Simulation summary

crystal & space group & method & result \\
\hline
CaLaPdAu & No. 38 & DFT-r2SCAN & zz component of the Ca electric-field-gradient tensor in its principal axis system -0.93 ×10²¹ V/m²; electric field gradient asymmetry η at the calcium nucleus 0.06; magnitude of C$_Q$(Ca) 0.921 MHz; highest Ca NQR frequency 0.197 MHz; electric field gradient asymmetry η at the lanthanum nucleus 0.06 \\
Y$_4$AsS$_3$ & No. 221 & DFT-r2SCAN & zz component of the As electric-field-gradient tensor in its principal axis system 0.00 ×10²¹ V/m²; zz component of the S electric-field-gradient tensor in its principal axis system 0.62 ×10²¹ V/m²; electric field gradient asymmetry η at the sulfur nucleus 0.00; magnitude of C$_Q$(S) 1.03 MHz; highest S NQR frequency 0.517 MHz \\
CsInSnBr$_6$ & No. 149 & r2SCAN+rVV10 & zz component of the Cs electric-field-gradient tensor in its principal axis system -3.84 ×10²¹ V/m²; electric field gradient asymmetry η at the cesium nucleus 0.00; magnitude of C$_Q$(Cs) 0.318 MHz; highest Cs NQR frequency 0.068 MHz; zz component of the In electric-field-gradient tensor in its principal axis system -0.61 ×10²¹ V/m²; electric field gradient asymmetry η at the indium nucleus 0.00 \\
MoH5C9O3F3 & P1 & r2SCAN+rVV10 & zz component of the Mo electric-field-gradient tensor in its principal axis system -4.23 ×10²¹ V/m²; electric field gradient asymmetry η at the molybdenum nucleus 0.97; magnitude of C$_Q$(Mo) 2.25 MHz; highest Mo NQR frequency 0.598 MHz \\
CsNpBS$_4$ & No. 11 & DFT-r2SCAN & zz component of the Cs electric-field-gradient tensor in its principal axis system 7.75 ×10²¹ V/m²; electric field gradient asymmetry η at the cesium nucleus 0.02; magnitude of C$_Q$(Cs) 0.643 MHz; highest Cs NQR frequency 0.138 MHz; zz component of the B electric-field-gradient tensor in its principal axis system -0.20 ×10²¹ V/m²; electric field gradient asymmetry η at the boron nucleus 0.77 \\
Na2LaScTe4 & P2/m & r2SCAN+rVV10 & zz component of the La electric-field-gradient tensor in its principal axis system -1.99 ×10²¹ V/m²; electric field gradient asymmetry η at the lanthanum nucleus 0.89; magnitude of C$_Q$(La) 9.91 MHz; highest La NQR frequency 1.94 MHz; zz component of the Sc electric-field-gradient tensor in its principal axis system -0.47 ×10²¹ V/m²; electric field gradient asymmetry η at the scandium nucleus 0.90 \\
Ca2IrGa12 & P4/mmm & DFT-r2SCAN & zz component of the Ca electric-field-gradient tensor in its principal axis system 1.22 ×10²¹ V/m²; electric field gradient asymmetry η at the calcium nucleus 0.00; magnitude of C$_Q$(Ca) 1.21 MHz; highest Ca NQR frequency 0.258 MHz \\
NbAt$_4$ & No. 12 & r2SCAN+rVV10 & zz component of the Nb electric-field-gradient tensor in its principal axis system 3.65 ×10²¹ V/m²; electric field gradient asymmetry η at the niobium nucleus 0.42; magnitude of C$_Q$(Nb) 28.2 MHz; highest Nb NQR frequency 4.63 MHz \\
Zn$_3$(PO$_4$)$_2$ & No. 14 & DFT-r2SCAN & zz component of the P electric-field-gradient tensor in its principal axis system -1.13 ×10²¹ V/m²; electric field gradient asymmetry η at the phosphorus nucleus 0.51 \\
Pd$_8$Pt$_2$Sn & No. 12 & DFT-r2SCAN & zz component of the Sn electric-field-gradient tensor in its principal axis system -1.68 ×10²¹ V/m²; electric field gradient asymmetry η at the tin nucleus 0.46 \\
CaMn3Br8 & R-3m & r2SCAN+U+rVV10 & zz component of the Ca electric-field-gradient tensor in its principal axis system 0.61 ×10²¹ V/m²; electric field gradient asymmetry η at the calcium nucleus 0.00; magnitude of C$_Q$(Ca) 0.605 MHz; highest Ca NQR frequency 0.130 MHz; zz component of the Mn electric-field-gradient tensor in its principal axis system 0.79 ×10²¹ V/m²; electric field gradient asymmetry η at the manganese nucleus 0.85 \\
TlGaPaCl$_6$ & No. 163 & r2SCAN+rVV10 & zz component of the Cl electric-field-gradient tensor in its principal axis system -3.46 ×10²¹ V/m²; electric field gradient asymmetry η at the chlorine nucleus 0.44; magnitude of C$_Q$(Cl) 6.83 MHz; highest Cl NQR frequency 3.52 MHz \\
BaMgGe & No. 194 & DFT-r2SCAN & zz component of the Ba electric-field-gradient tensor in its principal axis system -2.73 ×10²¹ V/m²; electric field gradient asymmetry η at the barium nucleus 0.00; magnitude of C$_Q$(Ba) 15.6 MHz; highest Ba NQR frequency 7.80 MHz; zz component of the Mg electric-field-gradient tensor in its principal axis system 3.58 ×10²¹ V/m²; electric field gradient asymmetry η at the magnesium nucleus 0.00 \\
Pd$_5$Cu$_2$ & No. 15 & DFT-r2SCAN & zz component of the Cu electric-field-gradient tensor in its principal axis system -0.60 ×10²¹ V/m²; electric field gradient asymmetry η at the copper nucleus 0.44; magnitude of C$_Q$(Cu) 3.18 MHz; highest Cu NQR frequency 1.64 MHz \\
CoRh$_6$Ir$_5$ & No. 71 & DFT-r2SCAN & zz component of the Co electric-field-gradient tensor in its principal axis system -1.93 ×10²¹ V/m²; magnitude of C$_Q$(Co) 19.6 MHz; highest Co NQR frequency 4.18 MHz \\
La$_3$MgAg$_4$ & No. 123 & DFT-r2SCAN & zz component of the Mg electric-field-gradient tensor in its principal axis system 0.20 ×10²¹ V/m²; electric field gradient asymmetry η at the magnesium nucleus 0.00; magnitude of C$_Q$(Mg) 0.971 MHz; highest Mg NQR frequency 0.291 MHz \\
Sr$_2$Pd$_4$Bi$_3$Sb & No. 115 & r2SCAN+rVV10 & zz component of the Sr electric-field-gradient tensor in its principal axis system 0.24 ×10²¹ V/m²; electric field gradient asymmetry η at the strontium nucleus 0.95; magnitude of C$_Q$(Sr) 1.74 MHz; highest Sr NQR frequency 0.268 MHz; zz component of the Sb electric-field-gradient tensor in its principal axis system -13.9 ×10²¹ V/m²; electric field gradient asymmetry η at the antimony nucleus 0.00 \\
HfGaGe & Cmcm & DFT-r2SCAN & zz component of the Hf electric-field-gradient tensor in its principal axis system -0.88 ×10²¹ V/m²; electric field gradient asymmetry η at the hafnium nucleus 0.06; magnitude of C$_Q$(Hf) 71.8 MHz; highest Hf NQR frequency 15.4 MHz; zz component of the Ga electric-field-gradient tensor in its principal axis system -3.02 ×10²¹ V/m²; electric field gradient asymmetry η at the gallium nucleus 0.37 \\
Ca$_2$NiIrN$_2$ & No. 47 & DFT-r2SCAN & zz component of the Ca electric-field-gradient tensor in its principal axis system 2.31 ×10²¹ V/m²; electric field gradient asymmetry η at the calcium nucleus 0.29; magnitude of C$_Q$(Ca) 2.28 MHz; highest Ca NQR frequency 0.484 MHz; zz component of the Ni electric-field-gradient tensor in its principal axis system -1.22 ×10²¹ V/m²; electric field gradient asymmetry η at the nickel nucleus 0.48 \\
C$_7$H$_3$NO$_4$Pb & No. 14 & r2SCAN+rVV10 & zz component of the Pb electric-field-gradient tensor in its principal axis system -22.3 ×10²¹ V/m²; electric field gradient asymmetry η at the lead nucleus 0.46; zz component of the N electric-field-gradient tensor in its principal axis system -7.69 ×10²¹ V/m²; electric field gradient asymmetry η at the nitrogen nucleus 0.24; magnitude of C$_Q$(N) 3.80 MHz; highest N NQR frequency 3.08 MHz \\
C7H11CuI2N2 & C2/m & r2SCAN+rVV10 & zz component of the Cu electric-field-gradient tensor in its principal axis system 1.44 ×10²¹ V/m²; electric field gradient asymmetry η at the copper nucleus 0.25; magnitude of C$_Q$(Cu) 7.67 MHz; highest Cu NQR frequency 3.88 MHz \\
CrRu3Ga2 & P4/mmm & DFT-r2SCAN & zz component of the Cr electric-field-gradient tensor in its principal axis system -1.93 ×10²¹ V/m²; electric field gradient asymmetry η at the chromium nucleus 0.00; magnitude of C$_Q$(Cr) 7.01 MHz; highest Cr NQR frequency 3.50 MHz; zz component of the Ga electric-field-gradient tensor in its principal axis system -1.09 ×10²¹ V/m²; electric field gradient asymmetry η at the gallium nucleus 0.00 \\
potassium titanium chloride (KTi2Cl6) & C2/m & r2SCAN+U+rVV10 & zz component of the K electric-field-gradient tensor in its principal axis system -1.60 ×10²¹ V/m²; electric field gradient asymmetry η at the potassium nucleus 0.12; magnitude of C$_Q$(K) 2.33 MHz; highest K NQR frequency 1.17 MHz; zz component of the Ti electric-field-gradient tensor in its principal axis system 5.28 ×10²¹ V/m²; electric field gradient asymmetry η at the titanium nucleus 0.74 \\
Cs$_2$Pb$_2$(CO$_3$)$_3$ & No. 199 & DFT-r2SCAN & zz component of the C electric-field-gradient tensor in its principal axis system 2.88 ×10²¹ V/m²; electric field gradient asymmetry η at the carbon nucleus 0.14 \\
Mg6RhAu2 & P-3m1 & DFT-r2SCAN & zz component of the Rh electric-field-gradient tensor in its principal axis system 1.21 ×10²¹ V/m²; electric field gradient asymmetry η at the rhodium nucleus 0.00 \\
La$_2$PdPt$_4$Zn$_3$ & No. 115 & DFT-r2SCAN & zz component of the La electric-field-gradient tensor in its principal axis system 2.78 ×10²¹ V/m²; electric field gradient asymmetry η at the lanthanum nucleus 0.27; magnitude of C$_Q$(La) 13.9 MHz; highest La NQR frequency 2.95 MHz; electric field gradient asymmetry η at the palladium nucleus 0.00 \\
CdGaCl$_3$ & No. 62 & r2SCAN+rVV10 & zz component of the Cd electric-field-gradient tensor in its principal axis system 2.10 ×10²¹ V/m²; electric field gradient asymmetry η at the cadmium nucleus 0.12; zz component of the Ga electric-field-gradient tensor in its principal axis system 2.38 ×10²¹ V/m²; electric field gradient asymmetry η at the gallium nucleus 0.87; magnitude of C$_Q$(Ga) 9.85 MHz; highest Ga NQR frequency 5.51 MHz \\
V$_4$Fe$_5$Zn & No. 123 & DFT-r2SCAN & zz component of the Zn electric-field-gradient tensor in its principal axis system -1.45 ×10²¹ V/m²; electric field gradient asymmetry η at the zinc nucleus 0.00; magnitude of C$_Q$(Zn) 4.27 MHz; highest Zn NQR frequency 1.28 MHz \\
Na$_4$CP$_2$O$_7$·2H$_2$O & No. 81 & r2SCAN+rVV10 & zz component of the C electric-field-gradient tensor in its principal axis system 6.61 ×10²¹ V/m²; electric field gradient asymmetry η at the carbon nucleus 0.30; zz component of the P electric-field-gradient tensor in its principal axis system 2.46 ×10²¹ V/m²; electric field gradient asymmetry η at the phosphorus nucleus 0.78 \\
ScHf$_2$NiCu$_2$Al$_3$ & No. 38 & DFT-r2SCAN & zz component of the Sc electric-field-gradient tensor in its principal axis system -2.75 ×10²¹ V/m²; electric field gradient asymmetry η at the scandium nucleus 0.33; magnitude of C$_Q$(Sc) 14.6 MHz; highest Sc NQR frequency 3.10 MHz; zz component of the Hf electric-field-gradient tensor in its principal axis system -15.4 ×10²¹ V/m²; electric field gradient asymmetry η at the hafnium nucleus 0.37 \\
Sr2PdAu7 & P-4m2 & DFT-r2SCAN & zz component of the Sr electric-field-gradient tensor in its principal axis system 4.02 ×10²¹ V/m²; electric field gradient asymmetry η at the strontium nucleus 0.13; magnitude of C$_Q$(Sr) 29.7 MHz; highest Sr NQR frequency 4.94 MHz; zz component of the Pd electric-field-gradient tensor in its principal axis system 5.42 ×10²¹ V/m²; electric field gradient asymmetry η at the palladium nucleus 0.00 \\
Y$_4$SbTe$_3$ & No. 221 & r2SCAN+rVV10 & zz component of the Sb electric-field-gradient tensor in its principal axis system 0.00 ×10²¹ V/m²; zz component of the Te electric-field-gradient tensor in its principal axis system 1.30 ×10²¹ V/m²; electric field gradient asymmetry η at the tellurium nucleus 0.00 \\